Calculated properties

At the HSE06 level, the (0 1 1) monoclinic BaNpO2(PO4)·H2O surface in No. 14 (terminated by H (out of OH) over O (out of OH), NpO2 (out of NpO2H), O, H (out of NpO2H), H, H (out of OH), O (out of OH) and P, from the bulk band edges) shows a surface ionization potential of 6.2 eV.
At the HSE06 level, the (01-12) rhombohedral Ca4RuO6 surface in No. 167 (terminated by a half layer of Ca over O, from the bulk band edges) (remark: The ionisation energy lies outside the usual range, so it may be wrong) shows a surface ionization potential of 1.3 eV.
At the r²SCAN level, the (0 1 0) monoclinic Be2PN3 surface in No. 9 shows a surface ionization potential of 6.8 eV.
According to r²SCAN, the (110) surface of Li2BaSrH6 in P4/mmm has a surface ionization potential of 5.2 eV.
According to HSE06, the (0 1 0) alpha-As2Se3 surface (terminated by Se over Se and As, from the bulk band edges) has a surface ionization potential of 5.7 eV.
At the r²SCAN level, the (010) surface of Cu2ZnSiS4 in Pmn21 shows a surface ionization potential of 5.1 eV.
At the r²SCAN+rVV10 level, the (10-10) surface of NaN3 in R-3m (10.5 Å film) shows a surface ionization potential of 4.0 eV.
At the HSE06 level, the (0 1 0) orthorhombic NiMoO4 surface in No. 63 (terminated by 2 O over Mo, from the bulk band edges) shows a surface ionization potential of 9.9 eV.